DFT results

Formula & Space group & Theory & Remark & Bulk-to-shear modulus ratio & Longitudinal sound velocity [km/s] & Shear-wave speed c_s [km/s] & Mean sound velocity v_m [km/s] & Debye temperature θ_D [K] & Minimum lattice contribution to the thermal conductivity [W/(m·K)] & observed \\
\hline
Al2TiCl8 & P21/c & r²SCAN+U+rVV10 & - & 1.76 & 3.03 & 1.72 & 1.92 & 193 & 0.41 & - \\
LaCrMnC2 & I-4m2 & DFT (r2SCAN) & metallic, and in good metals electrons carry most of the heat & 1.82 & 5.79 & 3.26 & 3.63 & 457 & 1.2 & - \\
Pd5CuAu4 & P4/mmm & DFT (r2SCAN) & metallic, and in good metals electrons carry most of the heat & 4.00 & 3.93 & 1.70 & 1.92 & 229 & 0.65 & - \\
MoCrAs2 & Pmc21 & DFT (r2SCAN) & metallic, and in good metals electrons carry most of the heat & 1.39 & 5.33 & 3.23 & 3.57 & 419 & 1.0 & - \\
NbRhPt & Cmcm & DFT (r2SCAN) & metallic, and in good metals electrons carry most of the heat & 2.61 & 5.17 & 2.60 & 2.92 & 348 & 0.93 & - \\
LaRh2In5 & Immm & DFT (r2SCAN) & metallic, and in good metals electrons carry most of the heat & 3.23 & 3.70 & 1.73 & 1.95 & 205 & 0.50 & - \\
Mg4ScS5 & I4/mmm & DFT (r2SCAN) & metallic, and in good metals electrons carry most of the heat & 1.52 & 7.45 & 4.41 & 4.88 & 558 & 1.3 & - \\
Mg3Ag2Ga4 & C2/m & DFT (r2SCAN) & metallic, and in good metals electrons carry most of the heat & 2.81 & 4.15 & 2.04 & 2.29 & 258 & 0.66 & - \\
Pr5Ru2O12 & C2/m & DFT (r2SCAN) & - & 2.42 & 6.04 & 3.12 & 3.49 & 422 & 1.1 & - \\
Sb8Te3 & R-3m & r²SCAN+rVV10 & metallic, and in good metals electrons carry most of the heat & 1.49 & 3.26 & 1.94 & 2.15 & 202 & 0.40 & - \\
Y5MgCu4 & P4/mmm & DFT (r2SCAN) & metallic, and in good metals electrons carry most of the heat & 1.97 & 4.42 & 2.43 & 2.71 & 287 & 0.65 & - \\
GeO2 & Ima2 & DFT (r2SCAN) & - & 1.82 & 4.05 & 2.28 & 2.54 & 282 & 0.67 & GeO2 (amorphous): transverse speed of sound = 2.21 km/s (290 K), Debye temperature = 307 K (from elastic constants, sound velocities); GeO2 (rutile, P42/mnm): longitudinal speed of sound = 8.56 km/s (293 K, Hill average of single-crystal elastic constants, ultrasonic pulse) \\